First-principles data

## AlSe (P63/mmc)
HSE06+D3(BJ) results
unit cell volume: 90.75 Å³
number of formula units Z: 2

## FeRhIr (I4mm)
r²SCAN results
unit cell volume: 80.40 Å³
number of formula units Z: 2
volume per atom: 13.40 Å³